AuIn2Mg6 (P-62m) | DFT-r2SCAN | volume: 21.5 Å³ per atom
Ga2Sc3Zn (P-3m1) | DFT-r2SCAN | states at the Fermi level: 0.52 per eV per atom
CdMg2O5Zn2 (R3m) | DFT-PBEsol | lowest optical phonon at the zone centre (negative if imaginary): 45.16 cm⁻¹
AgNbS2 (P6_3/mmc) | DFT-r2SCAN | interband ε2 (3 eV): 8.4 | interband ε2 (5 eV): 14
MnTaV (Imma) | DFT-HSE06 | calculated band gap: 0.00 eV
HfSn2 (Cmcm), -0.75% biaxial strain in the (001) plane | DFT-r2SCAN | lattice constant a: 4.100 Å | lattice constant b: 15.59 Å | lattice constant c: 4.229 Å | density: 10.22 g/cm³ | mean distance to the nearest neighbour: 2.968 Å | shortest distance from Sn to its first shell of neighbours: 2.945 Å
O4UYb (R-3m) | r2SCAN+U | spin polarisation at Fermi level: -100 %
Au2Ti3V3 (Pmm2) | DFT-r2SCAN | states at Fermi level with spin-orbit coupling: 0.73 per eV per atom
CdPSb (C2) | PET-OMAD-S (machine-learned potential) | bulk modulus: 39 GPa
SrAlSiH (P3m1) | DFT-r2SCAN | rms displacement at 298 K (H, c): 0.139 Å | rms displacement at 298 K (H, perpendicular to c): 0.155 Å
tetragonal Ba2OTe(001)/orthorhombic AlGaN2(010) [wurtzite (10-10)] interface | r2SCAN+rVV10 | work of separation: 1.15 J/m² | shortest distance across: 2.68 Å | interface dipole: -1.83 eV
La2MoTe3O12 (Pnma) | DFT-r2SCAN | mean Bader charge (La): 2.29 e | mean Bader charge (Mo): 2.70 e | mean Bader charge (Te): 2.36 e | mean Bader charge (O): -1.20 e
Al4As3P (P-4m2) | r2SCAN+D4 | calculated smallest direct gap: 1.788 eV
AsNbZr (I4/mmm) | DFT-HSE06 | bulk modulus: 166 GPa
C6H6N2O2S (P2_1/c) | r2SCAN+rVV10 shifted to the HSE06 gap | onset of direct absorption at 1 per μm: 4.16 eV | calculated onset above band gap: 0.03 eV | onset of direct absorption at 10 per μm: 4.24 eV | direct absorption at 589 nm: 0.00 per μm | efficiency of an ideal solar cell 0.5 μm thick by direct absorption: 0.0 %
Cu3Au-type HfIr3 | AM05 | density of states within about 0.4 eV of the Fermi level: 0.754 states/eV per atom
orthorhombic MoP2(021)/rhombohedral Sb2TeSe2(0001) interface | r2SCAN+rVV10 (remark: this method failed a lab check: work of separation) | work of separation: 0.913 J/m²
FeTa6W (I4/mmm) | r2SCAN with spin–orbit coupling | orbital moments (spins along [1 −1 0], Fe): 0.057 μB | orbital moments (spins along c, Fe): 0.065 μB
RbBa2PtO4 (I4/mmm) | DFT-r2SCAN | nearest neighbours (Pt–O): 1.97 Å | nearest neighbours (Rb–O): 2.56 Å | nearest neighbours (Ba–O): 2.90 Å
Ga5Mg5Zn2 (C2/m) | DFT-r2SCAN | absorption of a small sphere in water (400 to 700 nm): 7.4 μm²/μm³ | absorption of a small sphere in water (700 to 1350 nm): 2.7 μm²/μm³
Au3Pd2Sr (P6/mmm) | DFT-r2SCAN | electrons per atom (filled shells, Pd 4d): 9.6 | band centre from the Fermi level (filled shells, Pd 4d): -2.15 eV | electrons per atom (filled shells, Au 5d): 9.7 | band centre from the Fermi level (filled shells, Au 5d): -4.36 eV
Ba4Se3Te (I4/mmm) | r2SCAN+rVV10 | electron density of states mass: 0.71 m_e | effective density of conduction states at 300 K: 1.5e+19 per cm³ | distance to the next conduction band: 0.00 eV | hole mass: 0.74 m_e | hole density of states mass: 2.0 m_e | effective density of valence states at 300 K: 7.2e+19 per cm³
AsBeNa (P6_3/mmc) | HSE06 with spin–orbit coupling | undoped conductivity over relaxation time (900 K): 0.00012 ×10¹⁸ per Ω m s
KO2RbTl2 (Cm) | DFT-HSE06 | calculated least direct gap: 2.56 eV | calculated band gap with spin-orbit coupling: 1.90 eV | calculated least direct gap with spin-orbit coupling: 2.55 eV
As2FeNaO6 (R3) | DFT-HSE06 (remark: not the ground state) | net magnetic moment: 0.50 μB per atom
Ac3Cs4LaTe8 (R-3m) | r2SCAN+rVV10 | nearest neighbours (La–Te): 3.27 Å | nearest neighbours (Ac–Te): 3.34 Å | nearest neighbours (Cs–Te): 3.82 Å
GaSiSr (Pmmm) | DFT-r2SCAN | reflectance (450 nm): 46 % | reflectance (550 nm): 36 % | reflectance (633 nm): 31 % | reflectance (650 nm): 32 %
MgZrRh2 (P4/mmm) | DFT-r2SCAN | absorption of a small sphere in water (400 to 700 nm): 14 μm²/μm³ | absorption of a small sphere in water (700 to 1350 nm): 4.0 μm²/μm³
cobalt(II) selenide (P6_3/mmc) | DFT-r2SCAN | resistivity from phonons at 300 K (in the basal plane): 41.49 μΩ cm | resistivity from phonons at 300 K (along c): 20.79 μΩ cm | electron-phonon coupling constant λ: 0.536 | electrons' mean free path at 300 K: 3.803 nm
Bi(0001)/SrMoO3(110) | r2SCAN+rVV10 | work of separation: 0.66 J/m² | work of adhesion (at most twice the metal's surface energy): 0.62 J/m² | spacing: 2.06 Å
Ga2PSb (I-42d), point defect P_i | r2SCAN with HSE06 band edges | zero phonon line (electron capture at charge 0): 0.94 eV | relaxation energy (electron capture at charge 0): 0.26 eV | mean phonon energy (electron capture at charge 0): 25 meV | lower bound on the Huang Rhys factor (electron capture at charge 0): 10.3 | classical barrier to nonradiative capture (electron capture at charge 0): 0.45 eV | emission peak if radiative (electron capture at charge 0): 0.68 eV
vanadium ditelluride (P-3m1), +2.4% shear deformation between [1-100] and [0001] | HSE06+D3(BJ) | lowest optical phonon at the zone centre (negative if imaginary): 104.7 cm⁻¹